Calculated properties

According to DFT (PBEsol), Ag2La (No. 191) has a unit cell volume of 70.14 Å³ and a number of atoms in the cell of 3.

According to MACE-MPA-0 (machine-learned potential), Ga2InB2P5 (Cm) has a conventional cell volume (20 atoms) of 352.3 Å³.

According to r2SCAN+rVV10, Br6Rb2Se (No. 139) has a conventional cell volume of 574.1 Å³ and a number of formula units Z of 2.

According to r2SCANh, Ga5As3S3 (Pmm2) has a conventional cell volume of 250.2 Å³ and a number of atoms in the cell of 11.

At the SOGGA11 level, As3GaIn3Sb (No. 38) shows a conventional cell volume of 463.2 Å³, a number of atoms in the cell of 16 and a volume per atom of 28.95 Å³.

At the DFT (PBEsol) level, Ni9P2Zn (No. 123) shows a unit cell volume (12 atoms) of 125.2 Å³ and a volume per atom of 10.44 Å³.

At the r2SCAN meta-GGA level, Pd2YZn3 (No. 191) shows a volume of the unit cell (6 atoms) of 101.5 Å³.

According to r2SCAN+rVV10, Cl6NaTcTl (No. 163) has a conventional cell volume of 509.6 Å³ and a number of atoms in the cell of 18.